## Sr3WN4 (space group Pmn21, no. 31), vacant W site, defect formation energy minimized over growth conditions
r2SCAN with HSE06 band edges results
energy of defect formation with the Fermi level at the gap centre: 4.27 eV

## γ-FeO(OH) (space group Cmc21)
r2SCAN+U+rVV10 results
distance to the convex hull: 31 meV per atom
volumetric mass density: 4.01 g/cm³
experiment: density 3.961 g/cm³ (lepidocrocite, X-ray)

## K2TeBr4I2 (space group I4/m), +3% biaxial strain in the (001) plane
PBEsol results
energy difference ΔE with respect to the unstrained lattice: 2.156 meV per atom
mean in-plane stress σ_∥ (positive = tensile): 0.288 GPa

## K3GdV2O8 (space group P21/m)
r2SCAN results
opposite-spin valence band edge below the VBM: 0.02 eV
energy of the other spin channel's band edge above the conduction band minimum: 0.03 eV